Simulation summary

* C8H10Cl2MnN4O2 (space group C2/c): r²SCAN+rVV10 shifted to the HSE06 gap long-wavelength limit of the optical refractive index n∞ 1.76, electronic contribution to the dielectric constant 3.11, RI at 589 nm 1.81, static electronic birefringence 0.139, double refraction for 589 nm light 0.148, Abbe number Vd 17
* Ga2ScN3 (space group Imm2): DSH theoretical electronic band gap 4.0 eV
* Rb3NdB2O6 (space group P-3m1): DFT-r2SCAN (remark: 4f levels left out) E_above_hull 0.0 meV/atom, density 4.25 g cm⁻³
* TlBe2Hf2(301) surface (space group P4/mbm): DFT-r2SCAN surface energy 2.1 J/m^2
* MgSiAsP (space group Cc), P1-ordered, unlike-pair fraction 67%: DFT-r2SCAN total-energy difference E − E(ordered I212121) -2.718 meV/atom
* V12Ni17O48 (space group C2/m): r²SCAN+U (remark: the magnetic order is undecided) maximum local magnetic moment 1.68 Bohr magnetons, spontaneous magnetization 0.45 T, abs(P(EF)) 100 %, energetic preference for ferromagnetism over the lowest-lying alternative ordering 0.0 meV per magnetic atom
* Ba3Li4P4 (space group Immm): r²SCAN shifted to the HSE06 gap theoretical onset–gap separation (E_onset − E_gap) 0.75 eV, photon energy at which the direct absorption coefficient reaches 10 μm⁻¹ 2.80 eV, linear absorption coefficient (direct transitions, 589 nm) 6.7 per μm, photovoltaic efficiency limit of a 0.5 μm film from direct optical transitions 18.1 %
* Ti2Ca3O7 (space group Cmc21): DFT-r2SCAN position of the strongest infrared absorption band 126 cm^-1, IR intensity of the most intense mode 2976 km/mol, sum of IR intensities 18940 km/mol, highest polar LO phonon frequency 792 cm^-1